First-principles data

Crystal  Symmetry  Theory  Mean distance from Na to its 6 nearest neighbours [Å]
orthorhombic KNa2H2F  Amm2  r2SCAN  2.492